vdW-DF-cx gives the Co-Rh-Bi compound CoRhBi (space group I-4m2, no. 119) a total spin moment of 0.00 μB per formula unit. PBE gives the Ti-Co-Al compound Ti3Co5Al3 (space group P3m1, no. 156) a total spin moment of 0.00 μB per formula unit. r²SCAN predicts that the Y-Pd-Sn compound YPdSn (space group P-62m, no. 189) has a total spin moment of 0.00 μB per formula unit. r2SCAN+rVV10 gives the sodium silver tantalum sulfide Na2AgTaS4 (space group I-42m, no. 121) a total spin moment of 0.00 μB per formula unit. r2SCAN+U predicts that the iron oxide Fe8O9 (space group P-1, no. 2) has a total spin moment of 0.00 μB per formula unit. rSCAN gives MoFeIr2 (space group Pmmm) (remark: not the ground state) a total spin moment of 2.78 μB per formula unit. r²SCAN gives the radium silver fluoride RaAgF4 (space group I4/mcm, no. 140) a total spin moment of 0.00 μB per formula unit. PBEsol gives AgNiO2 (space group C2/c) (remark: another spin order may be lower) a total spin moment of 0.86 μB per formula unit. r²SCAN predicts that the zinc telluride ZnTe2 (space group Pa-3, no. 205) has a total spin moment of 0.00 μB per formula unit. r2SCAN+rVV10 predicts that Si3O5(OH)2 (space group C2/c, no. 15) has a total spin moment of 0.00 μB per formula unit. LDA predicts that Ni3PtAu4 (space group R-3m) (remark: another spin order may be lower) has a total spin moment of 1.08 μB per formula unit. r2SCAN+U+rVV10 predicts that the manganese bromide MnBr2 (space group P-3m1, no. 164) has a total spin moment of 0.00 μB per formula unit.